Within r2SCAN+rVV10, PdAuBi₆ in R3̄, No. 148 is found to have a volume of the unit cell (hexagonal axes) of 666.5 Å³ and a number of formula units Z of 3.

Within r2SCAN+rVV10, Ra3Si4P6 in P21/m is found to have a conventional cell volume of 653.4 Å³, a number of formula units Z of 2 and a volume per atom of 25.13 Å³.

ScMo₂N₃ in Cm, No. 8 was studied in DFT (r2SCAN), where its unit-cell volume (Z = 4) equals 250.3 Å³ and its volume per atom equals 10.43 Å³.

Within PET-OMAD-S (machine-learned potential), TaNb₂Mo₄ in R3m, No. 160 is found to have a cell volume V (hexagonal axes) of 351.1 Å³ and a number of atoms in the cell of 21.